First-principles data

Crystal & Symmetry & Case & Method & Result \\
\hline
Sr$_3$Co$_2$O$_7$H$_2$ & Amm2 & - & derived from the RPA on the spins' coupling (on r2SCAN+U's orbitals) & E$_{FM}$ − E$_{AFM}$ for the lowest antiparallel configuration (RPA) 374 meV per magnetic atom \\
BiNaGeCl$_6$ & P4$_2$nm & - & r2SCAN+rVV10 & V$_{zz}$(Na) -0.097 ×10²¹ V/m²; EFG asymmetry (Na) 0.50; abs(C$_Q$) for Na 0.245 MHz; highest-frequency Na NQR line 0.128 MHz; V$_{zz}$(Bi) 5.57 ×10²¹ V/m²; EFG asymmetry (Bi) 0.57 \\
LaSr$_3$P$_3$ (210) surface & P2$_1$3 & SrLa-terminated, with P beneath & r2SCAN+rVV10 & La surface-atom displacement along the outward normal, referenced to the slab center 0.01 angstrom; Sr surface-atom displacement along the outward normal, referenced to the slab center 0.02 angstrom \\
In$_2$TeSe$_4$ & I4/m & - & AMSET without the carriers' screening of phonons (r2SCAN's bands fitted to HSE06's, with spin-orbit coupling) & fraction of electron scattering due to polar phonons in the pure crystal at 300 K 99 %; thermoelectric power factor (PF) anisotropy ratio, best/worst axis, with electron doping optimised for the best axis (AMSET, T = 300 K) 1.0; maximum n-type power factor along the best axis at 300 K (AMSET) 9.0 μW/(cm K²); n-type electrical conductivity from AMSET at a carrier density of 10¹⁹ cm⁻³ and T = 300 K 162 S/cm; AMSET carrier mobility at an n-type doping level of 10¹⁹ cm⁻³ and T = 300 K 101 cm²/Vs \\